Simulation summary

At the r²SCAN level, Sr₂SnSb₂ [Immm, #71] shows a unit cell volume of 328.4 Å³ and a number of atoms in the cell of 10.

At the r²SCAN level, olivine-type CaYGaO₄ shows a volume of the unit cell (Z = 4) of 393.7 Å³.

According to r2SCAN+U+rVV10, Tl₁₆La₁₆RhTi₁₄VO₆₄ [P4mm, #99] has a volume of the unit cell of 1665 Å³, a number of formula units Z of 1 and a volume per atom of 14.87 Å³.

According to rev-vdW-DF2, AlB₅N₆ [P6̄2m, #189] has a unit cell volume of 114.2 Å³, a number of atoms in the cell of 12 and a volume per atom of 9.517 Å³.

According to r2SCAN+rVV10, Mg₃Al₂Se₆ [R3, #146] has a cell volume (hexagonal axes, 33 atoms) of 859.6 Å³ and a volume per atom of 26.05 Å³.

According to r²SCAN, TaFeSb [P6₃mc, #186] has a unit cell volume of 109.4 Å³ and a number of atoms in the cell of 6.

At the r2SCAN+rVV10 level, La₂Ti₃O₈I₂ [Pbcn, #60] shows a cell volume V of 1012 Å³ and a number of formula units Z of 4.

According to rev-vdW-DF2, Ge8SSe7 [Cm] has a volume of the conventional unit cell of 741.6 Å³ and a number of formula units Z of 2.

At the r2SCAN+rVV10 level, GdZn₃N₁₆H₃₂SeCl₇ [Pm, #6] shows a cell volume V (Z = 1) of 592.8 Å³.

At the PBEsol level, InSnCu4 [F-43m] shows a cell volume of 355.6 Å³ and a number of atoms in the cell of 24.

According to r²SCAN, Sr2CoO3F [P-1] has a unit-cell volume of 383.3 Å³ and a number of atoms in the cell of 28.

At the PBEsol level, Ta₂Ir₅RuC₄ [I4/mmm, #139] shows a unit cell volume of 277.3 Å³, a number of atoms in the cell of 24 and a volume per atom of 11.56 Å³.